Formula & Space group & Functional & Result \\
\hline
V3Hf2Ta3C8 & P2/m, monoclinic & PBEsol & unit cell volume 166.8 Å³; number of formula units Z 1 \\
Ga3AlP4 & P-4m2 & LDA & cell volume 158.3 Å³; number of atoms in the cell 8; volume per atom 19.79 Å³ \\
Sr6Bi3IBr2 & C2/m, monoclinic & PBEsol & volume of the conventional unit cell 896.9 Å³; number of atoms in the cell 24; volume per atom 37.37 Å³ \\
sphalerite-type ZnTe & - & Stillinger-Weber (force field) & cell volume V 227.1 Å³; number of formula units Z 4 \\
InTaO4 & Cmmm & HISS & unit cell volume 145.6 Å³; number of atoms in the cell 12; volume per atom 12.14 Å³ \\
ScTiNi2Sn2 & R3m & r2SCAN & cell volume V (hexagonal axes) 327.1 Å³; number of formula units Z 3 \\
CrCoB8 & P21212, orthorhombic & r2SCAN & unit cell volume (20 atoms) 146.6 Å³; volume per atom 7.330 Å³ \\
MoCu & Pmma, orthorhombic & HSE12s & cell volume V 54.67 Å³; number of atoms in the cell 4 \\
ordered Hf0.5Zr0.5O2 & I-4m2, tetragonal & PET-OMAD-S (machine-learned potential) & unit cell volume (12 atoms) 167.7 Å³; volume per atom 13.97 Å³ \\
Ba2Sr4TiO8 & I4/mmm, tetragonal & MACE-MPA-0 (machine-learned potential) & conventional cell volume 555.1 Å³; number of formula units Z 2; volume per atom 18.50 Å³ \\
Ca2Rh3P3 & Immm & r2SCAN & unit cell volume (32 atoms) 537.6 Å³ \\
ICl3 & P-1, triclinic & r2SCAN+D4 & unit-cell volume (8 atoms) 244.2 Å³ \\